SnRh2Ca (No. 123); DFT (r2SCAN); E_above_hull 49 meV atom⁻¹; cohesive energy 4.61 eV per atom; N(E_F) 0.21 per eV per atom; bare electronic specific heat coefficient γ 2.00 mJ/(mol K²); calculated density 8.67 g/cm^3; ΔH_f (incl. SOC) -0.553 eV per atom
CaAl2Sn2 (P-3m1); DFT (r2SCAN); E_above_hull 49 meV atom⁻¹; cohesive energy 3.44 eV per atom; N(E_F) 0.14 per eV per atom; bare electronic specific heat coefficient γ 1.65 mJ/(mol K²); calculated density 4.19 g/cm^3; ΔH_f (incl. SOC) -0.282 eV per atom
Mn2I5Cl (No. 6); r²SCAN+U+rVV10; E_above_hull 156 meV atom⁻¹; N(E_F) 0.26 per eV per atom; bare electronic specific heat coefficient γ 4.88 mJ/(mol K²); calculated density 4.76 g/cm^3; ΔH_f (incl. SOC) -0.626 eV per atom
SrNiRhGa2 (I-4m2); DFT (r2SCAN); E_above_hull 36 meV atom⁻¹; cohesive energy 4.08 eV per atom; N(E_F) 0.32 per eV per atom; bare electronic specific heat coefficient γ 3.75 mJ/(mol K²); calculated density 6.92 g/cm^3
Mn4Ag3SrO12 (No. 204); r²SCAN+U; E_above_hull 39 meV atom⁻¹; N(E_F) 0.19 per eV per atom; bare electronic specific heat coefficient γ 9.2 mJ/(mol K²); calculated density 6.43 g/cm^3
Ag5F (Cmmm); DFT (r2SCAN); E_above_hull 87 meV atom⁻¹; cohesive energy 2.87 eV per atom; N(E_F) 0.23 per eV per atom; bare electronic specific heat coefficient γ 3.24 mJ/(mol K²); calculated density 9.52 g/cm^3
W2V2Nb (No. 166); DFT (r2SCAN); E_above_hull 74 meV atom⁻¹; cohesive energy 6.36 eV per atom; N(E_F) 1.07 per eV per atom; bare electronic specific heat coefficient γ 12.60 mJ/(mol K²); calculated density 12.24 g/cm^3; ΔH_f (incl. SOC) -0.003 eV per atom
Pt6Ni5Ge (No. 71); DFT (r2SCAN); E_above_hull 24 meV atom⁻¹; cohesive energy 5.28 eV per atom; N(E_F) 0.92 per eV per atom; bare electronic specific heat coefficient γ 25.9 mJ/(mol K²); calculated density 15.89 g/cm^3; ΔH_f (incl. SOC) -0.161 eV per atom